Simulation summary

Within r²SCAN+rVV10, SiOSe (space group I212121, orthorhombic) is found to have a volume of the unit cell (Z = 4) of 242.3 Å³ and a volume per atom of 20.19 Å³. Within rev-vdW-DF2, Zn2Ge3Sn3O8 (space group P4mm, tetragonal) is found to have a unit-cell volume of 259.0 Å³ and a number of atoms in the cell of 16. Within r2SCAN, Ni2Ir3Be (space group P4/mmm) is found to have a unit-cell volume (6 atoms) of 71.46 Å³. Within SOGGA, NbCr6Ge6 (space group P6/mmm, hexagonal) is found to have a conventional cell volume of 172.2 Å³ and a number of atoms in the cell of 13. Within r2SCAN, Rh4IrZn5 (space group P4/mmm, tetragonal) is found to have a unit-cell volume (Z = 1) of 133.5 Å³ and a volume per atom of 13.35 Å³. Within GFN1-xTB (tight binding), W7Ta (space group P-4m2, tetragonal) is found to have a conventional cell volume (8 atoms) of 138.3 Å³ and a volume per atom of 17.28 Å³. Within AM05, Ba4Hf3SnO12 (space group P4/mmm) is found to have a volume of the conventional unit cell (Z = 1) of 284.9 Å³ and a volume per atom of 14.24 Å³. LaAuOTe (space group P4/nmm, tetragonal) was studied in r²SCAN+rVV10, where its unit cell volume (8 atoms) equals 173.3 Å³. KV4O8(PO4)·4H2O (space group P2/c, monoclinic) was studied in r²SCAN+U, where its unit cell volume equals 666.6 Å³ and its number of formula units Z equals 2. CoAuP (space group P4/nmm, tetragonal) was studied in SevenNet-0 (machine-learned potential), where its unit cell volume equals 83.61 Å³ and its number of formula units Z equals 2. Within MACE-MPA-0+D3(BJ) (machine-learned potential), HfPt3S6Se2 (space group P3m1) is found to have a unit-cell volume (12 atoms) of 237.7 Å³. Within LDA, YAuGe (space group P63mc, hexagonal) is found to have a unit-cell volume (6 atoms) of 118.6 Å³. CsSrI3 (space group Pnma) was studied in r2SCAN, where its unit cell volume (20 atoms) equals 922.8 Å³. Within r²SCAN+U, Cu2Ti5O11 (space group P-1, triclinic) is found to have a unit-cell volume of 467.3 Å³ and a number of atoms in the cell of 36. Sr2SnO4 (space group Fddd, orthorhombic) was studied in rigid-ion Morse (force field), where its unit cell volume (56 atoms) equals 1028 Å³ and its volume per atom equals 18.35 Å³. Within PBE, SnSi3Ge4 (space group Pm) is found to have a unit cell volume of 190.8 Å³, a number of atoms in the cell of 8 and a volume per atom of 23.85 Å³.